Computed values

Sr2CoUO6 (P21/c) | r2SCAN+U | distance to the convex hull 12 meV per atom | density 6.82 g/cm^3
TlBi2NiO6 (R3) | r2SCAN+U | distance to the convex hull 97 meV per atom | density 9.29 g/cm^3 | formation energy with SOC -0.973 eV atom⁻¹
C12H10CoKN10 (C2/c) | r2SCAN+rVV10 | distance to the convex hull 200 meV per atom | cohesive energy 5.00 eV atom⁻¹ | density 1.64 g/cm^3
tetragonal Ta₄Ni₅Sn₅ (I-4, no. 82) | r2SCAN | distance to the convex hull 0.0 meV per atom | cohesive energy 5.34 eV atom⁻¹ | density 10.32 g/cm^3 | formation energy with SOC -0.239 eV atom⁻¹
Na3BiPu2S6 (C2/m) | r2SCAN | distance to the convex hull 0.0 meV per atom | cohesive energy 4.07 eV atom⁻¹ | density 5.55 g/cm^3 | formation energy with SOC -1.544 eV atom⁻¹
monoclinic CsNaThO₃ (P2₁/m, no. 11) | r2SCAN | distance to the convex hull 64 meV per atom | cohesive energy 5.41 eV atom⁻¹ | density 5.61 g/cm^3 | formation energy with SOC -2.704 eV atom⁻¹
triclinic C₇H₁₆N₂O₄S (P-1, no. 2) | r2SCAN+rVV10 | distance to the convex hull 174 meV per atom | cohesive energy 4.24 eV atom⁻¹ | density 1.56 g/cm^3
CsCaPSe4 (P21/m) | r2SCAN+rVV10 | distance to the convex hull 2 meV per atom | cohesive energy 3.65 eV atom⁻¹ | density 4.07 g/cm^3